DFT results

| crystal | space group | method | result | experiment |
|---|---|---|---|---|
| B2 CsCl | - | HSE06 with spin-orbit coupling | HSE06 band-gap energy (SOC included) 6.58 eV; split-off energy Δ0 at the valence-band maximum in HSE06 0.229 eV; HSE06 spin splitting at the valence band maximum 0.000 meV; Rashba spin-orbit coupling parameter at the top of the valence band in HSE06 0.00 eV Å; CBM spin splitting (HSE06) 0.000 meV; αR (CBM, HSE06) 0.00 eV Å | band gap 8.2 eV |
| BiCd2O2(AsO4) | Cmc21 | HSE06 with spin-orbit coupling | HSE06 band-gap energy (SOC included) 3.77 eV; HSE06 spin splitting at the valence band maximum 0.000 meV; Rashba spin-orbit coupling parameter at the top of the valence band in HSE06 0.01 eV Å; CBM spin splitting (HSE06) 48 meV; valence-band-edge valley splitting calculated with HSE06 0.000 meV; difference between the minimum direct gap and the fundamental gap (HSE06+SOC) 0.03 eV | - |
| K2Sn2BiAs | Pmn21 | HSE06 with spin-orbit coupling | HSE06 band-gap energy (SOC included) 0.22 eV; HSE06 spin splitting at the valence band maximum 181 meV; uniaxial share of the spin texture around the valence band maximum, calculated with HSE06 100 %; CBM spin splitting (HSE06) 57 meV | - |
| ordered KSnSb0.5As0.5 | Pmc21 | HSE06 with spin-orbit coupling | HSE06 band-gap energy (SOC included) 0.61 eV; HSE06 spin splitting at the valence band maximum 99 meV; uniaxial share of the spin texture around the valence band maximum, calculated with HSE06 61 %; CBM spin splitting (HSE06) 29 meV | - |
| K3NaPb4O6 | R3 | HSE06 with spin-orbit coupling | HSE06 band-gap energy (SOC included) 1.67 eV; difference between the minimum direct gap and the fundamental gap (HSE06+SOC) 0.02 eV | - |
| Pt7Sn3Se12 | P3m1 | HSE06 with spin-orbit coupling | HSE06 band-gap energy (SOC included) 1.10 eV; HSE06 spin splitting at the valence band maximum 79 meV; CBM spin splitting (HSE06) 32 meV; valence-band-edge valley splitting calculated with HSE06 79 meV; difference between the minimum direct gap and the fundamental gap (HSE06+SOC) 0.16 eV | - |